{"compound": "Cr4O7", "space_group": "P-1", "method": "HSE06 hybrid DFT", "computed minimum direct energy gap [eV]": 0.33}
{"compound": "trigonal Mg4CdSe5", "space_group": "P3m1", "method": "HSE06 hybrid DFT", "computed minimum direct energy gap [eV]": 2.62}
{"compound": "monoclinic CdPuO2(TeO3)2", "space_group": "C2/m", "method": "HSE06 hybrid DFT", "computed minimum direct energy gap [eV]": 2.96}
{"compound": "monoclinic PdSCl4", "space_group": "C2/c", "method": "HSE06 hybrid DFT", "computed minimum direct energy gap [eV]": 1.37, "bandgap calculated with spin–orbit coupling (SOC) [eV]": 1.33}